First-principles data

crystal & space group & functional & result \\
\hline
CoIr$_2$Ga$_3$ & P4/mmm & r2SCAN with spin–orbit coupling & orbital moment μ$_L$ of Co for spins parallel to the c axis 0.029 μB; μ$_{orb}$ of Co (spins ∥ a) 0.027 μB \\
VFe4 & I4/m & r2SCAN with spin–orbit coupling & orbital moment μ$_L$ of V for spins parallel to the c axis -0.028 μB; μ$_{orb}$ of V (spins ∥ a) -0.026 μB \\